| crystal | space group | case | method | remark | result |
|---|---|---|---|---|---|
| ordered InSe0.5S0.5 | R3m | free carriers (electrons) | r²SCAN+SOC | The undoped crystal's own electrons and holes change the coefficient by 10 μV/K or more up to 10¹⁸ per cm³ at 300 K, up to 10¹⁹ at 600 K and up to 10²⁰ at 900 K, and the second set's often at heavier doping and lower temperature too. Those values hang on the gap, and on giving electrons and holes the same relaxation time. r2SCAN usually makes a gap too narrow. HSE06 gives these bands a gap of 0.49 eV | highest power factor over relaxation time (with a coefficient of at least 100 microvolt per K, 300 K) 13 ×10¹⁰ W/(m K² s); highest power factor over relaxation time (with a coefficient of at least 100 microvolt per K, 600 K) 64 ×10¹⁰ W/(m K² s) |
| CaCu | P21/m | - | r²SCAN | - | elastic constant (C46) 0.2 GPa |